Calculated properties

PBE predicts that AlGaIn2N4 (P3m1) has a unit cell volume of 108.6 Å³, a number of formula units Z of 1 and a volume per atom of 13.57 Å³.
r2SCAN+U gives Li5MnCl8 (Cmmm) a unit-cell volume (Z = 2) of 539.8 Å³.
r2SCAN gives HfAu (Pm-3m) a unit cell volume of 38.47 Å³ and a number of formula units Z of 1.
r2SCAN gives Zn5S2Te3 (I-4m2) a cell volume (20 atoms) of 493.9 Å³ and a volume per atom of 24.70 Å³.
r2SCAN predicts that Cs2Cu8Na10Pt14Zn (C2/m) has a conventional cell volume of 1334 Å³, a number of formula units Z of 2 and a volume per atom of 19.06 Å³.
PBEsol gives AlAs6Ga5 (P31m) a unit-cell volume (12 atoms) of 272.1 Å³.
SevenNet-l3i5+D3(BJ) (machine-learned potential) gives AlInS3 (Cmc2_1) a unit cell volume (20 atoms) of 441.5 Å³ and a volume per atom of 22.08 Å³.
HSEsol predicts that Ag16Be8SeSi8Te31 (P1) has a conventional cell volume of 1723 Å³, a number of formula units Z of 1 and a volume per atom of 26.92 Å³.
PBEsol predicts that Co3MnNi2 (Amm2) has a unit cell volume of 122.9 Å³ and a number of formula units Z of 2.
r2SCAN gives N4Sc2Zn3 (P6_3/mmc) a volume of the conventional unit cell of 204.5 Å³, a number of atoms in the cell of 18 and a volume per atom of 11.36 Å³.
optB88-vdW gives Lu2STe (R-3m) a conventional cell volume (hexagonal axes) of 280.2 Å³ and a number of formula units Z of 3.
PBEsol predicts that ZrTiMn2Co2 (Imm2) has a volume of the conventional unit cell of 153.3 Å³ and a number of formula units Z of 2.
MACE-MPA-0 (machine-learned potential) gives Al3Zr5 (I4/mcm) a unit cell volume of 659.0 Å³ and a number of formula units Z of 4.
HSE06 gives Ga2InN3 (Cmc2_1) a cell volume V (24 atoms) of 301.7 Å³.
PET-OMAD-S (machine-learned potential) gives O2Sn (Fd-3m) a conventional cell volume (48 atoms) of 719.5 Å³ and a volume per atom of 14.99 Å³.
r2SCAN+rVV10 predicts that Cl5Re2Se4 (P1) has a cell volume (11 atoms) of 299.2 Å³ and a volume per atom of 27.20 Å³.
vdW-DF3-opt1 gives Ag2InGaGeO6 (C2) a volume of the conventional unit cell (Z = 2) of 297.7 Å³ and a volume per atom of 13.53 Å³.
vdW-DF2 gives Au5Co (Cmmm) (remark: not the ground state) a volume of the unit cell of 232.2 Å³ and a number of atoms in the cell of 12.
PBE predicts that Ni4RbSn6 (Fddd) has a volume of the conventional unit cell (88 atoms) of 1844 Å³.
PBEsol gives CSi9 (I-4m2) a conventional cell volume of 356.2 Å³, a number of formula units Z of 2 and a volume per atom of 17.81 Å³.
HSEsol gives PdAg3Au3In5 (P3m1) a unit cell volume (Z = 1) of 252.3 Å³ and a volume per atom of 21.03 Å³.
PET-OMAD-S (machine-learned potential) predicts that PdNiSi2 (P21) has a unit-cell volume of 101.1 Å³ and a number of formula units Z of 2.
r2SCAN+rVV10 gives InLiS2 (Pna2_1) a cell volume of 360.5 Å³ and a number of formula units Z of 4.
r2SCAN+rVV10 predicts that Cs2AgF6 (I4/mmm) has a unit cell volume of 353.5 Å³ and a number of atoms in the cell of 18.